Crystal; Space group; System; Method; Result
ScTiPd2; P4/mmm; -; r2SCAN meta-GGA; "(ρλ)_ab 7.538 10⁻¹⁶ Ω m²; ρ0 × λ (∥ c) 8.454 10⁻¹⁶ Ω m²"
TiVNi; I4mm; -; r2SCAN meta-GGA; "(ρλ)_ab 8.888 10⁻¹⁶ Ω m²; ρ0 × λ (∥ c) 8.784 10⁻¹⁶ Ω m²"
ZrTaC2; R-3m; -; r2SCAN meta-GGA; "(ρλ)_ab 10.94 10⁻¹⁶ Ω m²; ρ0 × λ (∥ c) 9.817 10⁻¹⁶ Ω m²"
VNi3; I4/mmm; at the lattice parameters of TaNi3; DFT (PBEsol); "(ρλ)_ab 12.70 10⁻¹⁶ Ω m²; ρ0 × λ (∥ c) 12.56 10⁻¹⁶ Ω m²"
palladium; -; (111)-plane biaxial strain: -1.5%; r2SCAN meta-GGA; "(ρλ)_ab 3.962 10⁻¹⁶ Ω m²; ρ0 × λ (∥ c) 5.347 10⁻¹⁶ Ω m²; elastic strain energy 5.454 meV atom⁻¹; direction-averaged in-plane stress σip (positive for tension) -4.354 GPa"
MgAg3; I4/mmm; -; SG4; "(ρλ)_ab 9.033 10⁻¹⁶ Ω m²; ρ0 × λ (∥ c) 8.390 10⁻¹⁶ Ω m²"
IrPdO2; R-3m; -; DFT (PBEsol); "(ρλ)_ab 17.53 10⁻¹⁶ Ω m²; Voigt-Reuss-Hill Poisson ratio ν_VRH 0.390; longitudinal acoustic velocity (polycrystalline average) 4.992 km s⁻¹; isotropic aggregate VS 2.122 km s⁻¹; elastic-constant Debye temperature TD 308.9 K"
RuIr; P-6m2; -; r2SCAN meta-GGA; "(ρλ)_ab 5.096 10⁻¹⁶ Ω m²; ρ0 × λ (∥ c) 4.782 10⁻¹⁶ Ω m²"
Ta5Pd; P4/mmm; -; DFT (PBEsol); "(ρλ)_ab 7.056 10⁻¹⁶ Ω m²; ρ0 × λ (∥ c) 14.25 10⁻¹⁶ Ω m²; Voigt-Reuss-Hill Poisson ratio ν_VRH 0.371; longitudinal acoustic velocity (polycrystalline average) 4.246 km s⁻¹; isotropic aggregate VS 1.920 km s⁻¹; elastic-constant Debye temperature TD 249.9 K"